Simulation summary

compound & symmetry & method & conventional cell volume (Z = 4) [Å³] & volume per atom [Å³] \\
\hline
phospham & I2$_1$2$_1$2$_1$, No. 24 & HSE & 158.7 & 9.920 \\